Simulation summary

Q: What does r2SCAN with HSE06 band edges give for a vacant nitrogen site (Va_N) in hexagonal magnesium cyanamide (MgCN2) (P63/mmc) (at the allowed chemical potentials that minimize its formation energy)?
A: The formation energy with Fermi level in mid gap is 1.44 eV.

Q: What does r2SCAN with HSE06 band edges give for the hydrogen interstitial (H_i) in monoclinic Zn4Cu2Sr9O14 (C2/m) (at the allowed chemical potentials that minimize its formation energy)?
A: The formation energy with Fermi level in mid gap is 0.83 eV.

Q: What does r2SCAN+rVV10 with HSE06 band edges give for interstitial Br in Cs3Bi2Br9 (P-3m1) (in the growth that favours it most)?
A: The formation energy with Fermi level in mid gap is 1.08 eV.

Q: What does r2SCAN with HSE06 band edges give for Ca vacancy in antiperovskite Ca3BiN (Pm-3m) (in the growth that favours it most)?
A: The formation energy with Fermi level in mid gap is 1.31 eV.